Calculated properties

Calculations on Sc3HfAs4 in Cmmm with r2SCAN yield a maximum ρλ over the transport axes of 22.7 ×10⁻¹⁶ Ω m².
Calculations on Ba4AgN in P21/c with r2SCAN yield a maximum ρλ over the transport axes of 131 ×10⁻¹⁶ Ω m².
Calculations on Mn6Co5Rh in Immm with r2SCAN yield a maximum ρλ over the transport axes of 9.88 ×10⁻¹⁶ Ω m² and a degree of spin polarization of the current of 68 %.
With r2SCAN, we obtain for BaIrAl2 in R-3m a maximum ρλ over the transport axes of 53.3 ×10⁻¹⁶ Ω m².
With r2SCAN, we obtain for Ba3AgSn3 in C2/m a maximum ρλ over the transport axes of 128 ×10⁻¹⁶ Ω m².
Calculations on Hf2Zr4Al3N3 in C2/c with r2SCAN yield a maximum ρλ over the transport axes of 21.8 ×10⁻¹⁶ Ω m².
Calculations on Mg3AgGa4 in Immm with r2SCAN yield a maximum ρλ over the transport axes of 19.8 ×10⁻¹⁶ Ω m².
Calculations on Ca2PdH6 in I4/mmm with r2SCAN yield a maximum ρλ over the transport axes of 804 ×10⁻¹⁶ Ω m².
With r2SCAN, we obtain for La6Ir3Se in P21/m a maximum ρλ over the transport axes of 56.4 ×10⁻¹⁶ Ω m².
With r2SCAN, we obtain for YSc2 in Cmcm a maximum ρλ over the transport axes of 32.1 ×10⁻¹⁶ Ω m² and a degree of spin polarization of the current of 5 %.
With r2SCAN, we obtain for U3Ni4Si4 in Immm a maximum ρλ over the transport axes of 49.0 ×10⁻¹⁶ Ω m².
Calculations on ordered Sr0.25Ca0.75Sn3 in P4/mmm with r2SCAN yield a maximum ρλ over the transport axes of 22.4 ×10⁻¹⁶ Ω m².